{"formula": "AlAs/Al0.1875Ga0.8125As on GaAs(001)", "xc": "HSE06+SOC", "Ec(second layer) - Ec(first layer) [eV]": 0.0418, "Ev(first layer) - Ev(second layer) [eV]": -0.479, "computed bandgap of the first layer [eV]": 1.97, "computed bandgap of the second layer [eV]": 1.53}
{"formula": "Al0.3125Ga0.6875As/In0.3125Ga0.6875P interface, (001) orientation, at the in-plane lattice constant of GaAs", "xc": "HSE06+SOC", "Ec(second layer) - Ec(first layer) [eV]": 0.007, "Ev(first layer) - Ev(second layer) [eV]": 0.235, "computed bandgap of the first layer [eV]": 1.718, "computed bandgap of the second layer [eV]": 1.960}